Calculated properties

Within r2SCAN, B<sub>12</sub>InLa in #225 (remark: metallic, and in good metals electrons carry most of the heat) is found to have a B/G ratio of 1.39, a longitudinal elastic wave velocity (v<sub>l</sub>) of 8.36 km/s, a S-wave velocity V<sub>S</sub> of 5.07 km/s, a Debye sound velocity v<sub>D</sub> of 5.60 km/s, a Debye temperature of 760 K and an amorphous limit of the lattice thermal conductivity of 2.1 W/m-K.

Within r2SCAN, MgRhRuV in #216 is found to have a formation energy of -0.40 eV atom⁻¹.